Sb5Se (Imm2)
functional: r²SCAN+rVV10
nearest neighbours (Sb–Se): 2.60 Å
nearest neighbours (Sb–Sb): 2.91 Å

CuHgPCl (C2/m, monoclinic)
functional: r²SCAN+rVV10
density: 6.14 g/cm³
energy above competing phases: 104 meV/atom
cohesive energy: 2.77 eV/atom
states at Fermi level: 0.18 per eV per atom

ZrSe2IBr (P-1, triclinic)
functional: r²SCAN+rVV10
energy above hull: 0.0 meV/atom
cohesive energy: 4.03 eV/atom
density: 5.06 g/cm³
formation energy with spin-orbit coupling: -1.162 eV/atom

HfNb9C2P7SBr (R3m, rhombohedral)
functional: r²SCAN+D4
exfoliation energy: 31.0 meV/Å²
exfoliation energy without the dispersion term: 16.9 meV/Å²

SrGaPaO5 (C2/c)
functional: r²SCAN
energy above hull: 70 meV/atom
cohesive energy: 6.33 eV/atom
density: 6.21 g/cm³
formation energy with spin-orbit coupling: -3.196 eV/atom

Zr(Se1−xOx)2 (x = 0.076) (P-3m1, trigonal), randomly mixed alloy
functional: HSE06
calculated band gap: 1.2 eV

Pb3SSeTe (P21/m, monoclinic), substitutional arsenic impurity at the selenium site, 1 in 4
functional: HSE06
calculated widest gap near the Fermi level: 0.968 eV
calculated gap between filled and empty levels: 0.000 eV

SrCu2O3 (P2/m, monoclinic)
functional: LDA
volume: 13 Å³/atom

ordered Ga0.5Al0.5Sb (P63mc, hexagonal)
functional: r²SCAN+D3(BJ)
volume: 28 Å³/atom

Mg3CuSn (Pmma, orthorhombic)
functional: r²SCAN
remark: metallic, and in good metals electrons carry most of the heat
bulk over shear modulus: 3.09
longitudinal sound speed: 4.19 km/s
transverse sound speed: 1.99 km/s
mean sound speed: 2.24 km/s
Debye temperature: 244 K
minimum lattice thermal conductivity: 0.61 W/(m K)

magnesium titanate (P4mm, tetragonal), on the lattice of MgHfO3
functional: LDA+U
remark: doubtful
electron effective mass: 1.07 m_e

MgNbOsAl (F-43m, cubic), at 300 K
functional: r²SCAN
lattice thermal conductivity: 14 W/(m K)
isotopically pure lattice thermal conductivity: 14 W/(m K)
lattice thermal conductivity in 100 nm grains: 8.7 W/(m K)
lattice thermal diffusivity: 5.8 mm²/s
isochoric heat capacity: 2.38 MJ/(m³ K)
heat capacity weighted anharmonic linewidth percent of frequency: 0.61